First-principles data

compound, space group, system, method, remark, result
hexagonal BaPd₃Sn₂, P6/mmm, -, DFT-r2SCAN, -, volume 22.6 Å³/atom
tetragonal TaCu₅Zn₄, P4/mmm, -, DFT-r2SCAN, -, bulk modulus 146 GPa
monoclinic WPd₂Se₆, C2/m, -, r²SCAN+SOC, -, density of states within about 0.2 eV of the Fermi level 0.629 states/eV per atom
TmCr2Mn2Fe8, Immm, -, DFT-PBE, -, formation energy 0.02 eV/atom
tetragonal ordered Cr₂Al₀.₅Ga₀.₅, P4/nmm, 2 + 2 superlattice, PET-OMat-S (machine-learned potential), -, shear modulus (Hill average) 90.76 GPa; Young's modulus (Hill average) 210.6 GPa; Poisson's ratio (Hill average) 0.160; longitudinal speed of sound in a polycrystal 5.805 km/s; transverse speed of sound in a polycrystal 3.693 km/s; elastic Debye temperature 518.5 K
hexagonal Sc₄GeSiN₂, P6̄m2, -, DFT-r2SCAN, -, shear modulus 91.2 GPa; Young's modulus 223 GPa; Poisson ratio 0.22; density 4.22 g/cm³; hydrostatic bulk modulus 132 GPa; universal anisotropy index 0.03
hexagonal barium titanium sulfide, P6₃/mmc, holes, r²SCAN with spin–orbit coupling, "The undoped crystal's own electrons and holes change the coefficient by 10 μV/K or more up to 10²⁰ per cm³ at 300 K, up to 10²⁰ at 600 K and up to 10²¹ at 900 K, and the second set's often at heavier doping and lower temperature too. Those values, of which some even have their sign reversed, hang on the overlap, and on giving electrons and holes the same relaxation time. r2SCAN can close a real gap. HSE06 gives these bands a gap of 0.17 eV", Seebeck coefficient at 900 K (doping 1e+18 per cm³) -1 μV/K; Seebeck coefficient at 900 K (doping 1e+19 per cm³) 2 μV/K; Seebeck coefficient at 900 K (doping 1e+20 per cm³) 40 μV/K; Seebeck coefficient at 900 K (doping 1e+21 per cm³) 157 μV/K
alpha-hafnium molybdate, -, H in an interstitial position (Hᵢ), r²SCAN+rVV10 with HSE06 band edges, -, zero phonon line (hole capture at charge 0) 3.81 eV; mean phonon energy (hole capture at charge 0) 89 meV; emission peak if radiative (hole capture at charge 0) 2.90 eV; emission width at 300 K (hole capture at charge 0) 0.69 eV